Computed values

| compound | symmetry | system | functional | mean electron effective mass [m_e] |
|---|---|---|---|---|
| AlIrRuHf | F-43m, no. 216 | - | r2SCAN | 0.28 |
| C16H14IN5 | P2_1, no. 4 | - | r2SCAN+rVV10 | 7.80 |
| ZnBe4SSe4 | I-4m2 | - | EV93 | 0.47 |
| CaAgAsO4 | I-4, no. 82 | - | r2SCAN | 0.46 |
| In2YCsI2Br4 | P1, no. 1 | - | r2SCAN | 0.65 |
| K2RbAsCl6 | R3, no. 146 | - | r2SCAN+rVV10 | 2.20 |
| BAs (boron arsenide) | P4_2/mnm, no. 136 | in the unit cell of BP | HSE06 | 0.31 |
| scheelite-type lead tungstate | I4_1/a, no. 88 | - | PBEsol | 0.97 |
| LuCuTe2 | R-3m, no. 166 | - | r2SCAN | 0.27 |
| Y3GeO7 | C222_1, no. 20 | - | r2SCAN | 5.30 |
| Ca4RbP2As | P4/mmm, no. 123 | - | r2SCAN | 0.53 |
| AgCuHgSiS4 | I-4 | - | r2SCAN | 0.17 |
| RhGeSe | P2_1, no. 4 | - | r2SCAN | 0.95 |
| SnSr6O8 | Fm-3m, no. 225 | - | N12 | 0.41 |
| C8H6N2O2S4 | P-1 | - | r2SCAN-L | 1.19 |
| Pu3K3TeS8 | R-3m, no. 166 | - | r2SCAN+rVV10 | 10.00 |